Calculated properties

We ran r²SCAN+rVV10 on non-crystalline Si$_{0.62}$Al$_{0.19}$Ba$_{0.1}$Y$_{0.09}$O$_{0.755}$N$_{0.67}$ (remark: a learned potential made the glass) and found that its density is 3.487 g/cm3, its elastic modulus (E) is 132.996 GPa, its mean cationic coordination number ⟨CN⟩ is 4.683, its average distance between bonded atoms is 2.016 angstrom and its ΔE$_f$ is -2.210 eV/atom.

We ran r²SCAN+rVV10 on PtOF$_2$ (Cc) and found that its density is 9.02 g/cm3, its formation energy with respect to competing phases is 107 meV/atom and its atomization energy per atom is 3.74 eV/atom.

When Pt$_2$SeO$_5$ (P-1) is calculated with r²SCAN+rVV10, the density is 8.35 g/cm3, the formation energy with respect to competing phases is 122 meV/atom and the atomization energy per atom is 4.22 eV/atom.

When non-crystalline 71ZrO$_2$–29WO$_3$ (mol%) is calculated with r²SCAN+rVV10 (remark: a learned potential made the glass), the density is 5.810 g/cm3, the elastic modulus (E) is 92.664 GPa, the mean cationic coordination number ⟨CN⟩ is 6.038, the average distance between bonded atoms is 2.061 angstrom and the ΔE$_f$ is -3.146 eV/atom.

We ran r²SCAN+U on monoclinic Ni$_3$As$_2$O$_8$ and found that its density is 5.35 g/cm3 and its formation energy with respect to competing phases is -23 meV/atom. When Ni3As2O8 (P21/c) is measured, the density is 5.47 g/cm³ (xanthiosite).

When non-crystalline 78SiO$_2$–9.9P$_2$O$_5$–12.1CaO (mol%) is calculated with r²SCAN+rVV10 (remark: a learned potential made the glass), the density is 2.39 g/cm3.

When the uranium oxide U$_3$O$_8$ (Cmmm) is calculated with r²SCAN+U, the density is 8.28 g/cm3 and the formation energy with respect to competing phases is 6 meV/atom. When U3O8 (Amm2) is measured, the density is 8390 kg/m³.

When DyNi2Si2 (I4/mmm) is calculated with r²SCAN, the density is 7.59 g/cm3, the formation energy with respect to competing phases is -59 meV/atom and the electronic DOS g(E$_F$) is 0.59 per eV per atom.